Simulation summary

SrPdF$_6$ (R-3, No. 148) by r2SCAN -> volume of the unit cell (hexagonal axes, 24 atoms) 364.8 Å³
ThTeS (Pnma) by r2SCAN -> volume of the unit cell (Z = 4) 319.7 Å³, volume per atom 26.64 Å³
cotunnite-type CaH$_2$ by MACE-MPA-0 (machine-learned potential) -> volume of the unit cell (Z = 4) 144.2 Å³
Cd2V2O7 (C2/m) by LDA -> volume of the unit cell (Z = 2) 299.4 Å³